triclinic gold bismuth sulfide (AuBiS) in P1, keeping the CuBiS lattice / r2SCAN / electronic density of states near the Fermi level (within about 0.2 eV): 0.032 states/eV per atom